a learned potential, quasi-harmonic to first order, at constant pressure, on a structure that the potential relaxed and DFT didn't predicts that LuIrBC in P4/nmm, tetragonal has a molar heat capacity C_p at 300 K using a machine-learning force field of 80.4 J/(mol K).
a learned potential, quasi-harmonic to first order, at constant pressure, on a structure that the potential relaxed and DFT didn't predicts that CuAuSn in Pnma, orthorhombic has a molar heat capacity C_p at 300 K using a machine-learning force field of 74.7 J/(mol K).
PET-OMAD, quasi-harmonic to first order, at constant pressure (on a structure that the potential relaxed and DFT didn't) gives HfZr2S in P-6m2, hexagonal a molar heat capacity C_p at 300 K using a machine-learning force field of 93.6 J/(mol K).
a learned potential, quasi-harmonic to first order, at constant pressure, on a structure that the potential relaxed and DFT didn't predicts that BaRh4Sb12 in Im-3, cubic has a molar heat capacity C_p at 300 K using a machine-learning force field of 411 J/(mol K).
PET-OMat, quasi-harmonic to first order, at constant pressure (on a structure that the potential relaxed and DFT didn't) predicts that Yb3Mg in Pm-3m, cubic has a molar heat capacity C_p at 300 K using a machine-learning force field of 98.8 J/(mol K).
PET-MAD, quasi-harmonic to first order, at constant pressure (on a structure that the potential relaxed and DFT didn't) predicts that LaTcPO in P4/nmm has a molar heat capacity C_p at 300 K using a machine-learning force field of 88.4 J/(mol K).
a learned potential, quasi-harmonic to first order, at constant pressure, on a structure that the potential relaxed and DFT didn't gives layered lithium chromium oxide (LiCrO2) in R-3m, rhombohedral a molar heat capacity C_p at 300 K using a machine-learning force field of 74.8 J/(mol K).
a learned potential, quasi-harmonic to first order, at constant pressure, on a structure that the potential relaxed and DFT didn't predicts that Nb5Co3B10 in C2/m has a molar heat capacity C_p at 300 K using a machine-learning force field of 313 J/(mol K).
a learned potential, quasi-harmonic to first order, at constant pressure, on a structure that the potential relaxed and DFT didn't gives Lu2TiNbC4 in P2/m, monoclinic a molar heat capacity C_p at 300 K using a machine-learning force field of 156.0 J/(mol K).
a learned potential, quasi-harmonic to first order, at constant pressure, on a structure that the potential relaxed and DFT didn't predicts that Ni2Si5P7 in Imm2, orthorhombic has a molar heat capacity C_p at 300 K using a machine-learning force field of 286 J/(mol K).
In the lab, MgF2 (P42/mnm) shows a heat capacity of 14.71 cal/(mol K) (single crystal, 298.15 K, extrapolated from 296.5 K, adiabatic calorimetry). PET-OMAD, quasi-harmonic to first order, at constant pressure (on a structure that the potential relaxed and DFT didn't) gives magnesium fluoride (MgF2) in P-31m, trigonal a molar heat capacity C_p at 300 K using a machine-learning force field of 62.1 J/(mol K).
a learned potential, quasi-harmonic to first order, at constant pressure, on a structure that the potential relaxed and DFT didn't predicts that Mo2CoGa2B2 in Cmmm, orthorhombic has a molar heat capacity C_p at 300 K using a machine-learning force field of 146.3 J/(mol K).
a learned potential, quasi-harmonic to first order, at constant pressure, on a structure that the potential relaxed and DFT didn't predicts that Ni3MnO4 in C2/m, monoclinic has a molar heat capacity C_p at 300 K using a machine-learning force field of 165.6 J/(mol K).
PET-OMAD, quasi-harmonic to first order, at constant pressure (on a structure that the potential relaxed and DFT didn't) predicts that SrSiF6 in R-3m has a molar heat capacity C_p at 300 K using a machine-learning force field of 161.6 J/(mol K).
a learned potential, quasi-harmonic to first order, at constant pressure, on a structure that the potential relaxed and DFT didn't predicts that Zr5Ir3N in P6_3/mcm, hexagonal has a molar heat capacity C_p at 300 K using a machine-learning force field of 209.7 J/(mol K).
PET-OMAD, quasi-harmonic to first order, at constant pressure (on a structure that the potential relaxed and DFT didn't) gives LiCuIn2S4 in I-4, tetragonal a molar heat capacity C_p at 300 K using a machine-learning force field of 180.8 J/(mol K).